| formula | space group | system | functional | result |
|---|---|---|---|---|
| HfZnN2 | P3m1 | - | harmonic phonons in HSE06 (as a correction to r2SCAN's) | lattice vibrational entropy at 298 K from HSE06 harmonic phonons 86.8 J/(mol K); HSE06 harmonic constant-volume heat capacity CV at 298 K 77.2 J/(mol K); upper-to-lower edge frequency ratio of the lowest phonon band gap (HSE06, 1 if no gap) 1.08; ω_max(Γ) (HSE06, no LO-TO splitting) 712 cm^-1; largest imaginary phonon frequency (HSE06, given as negative, 0 if none) 0 cm^-1; lowest HSE06 optical phonon frequency at Γ (negative if imaginary) 93 cm^-1 |
| W3Mo3Si2 | R32 | superlattice, 1/1 stacking | PBEsol+DMFT | electronic specific-heat coefficient γ 8.928 mJ/(mol K²) |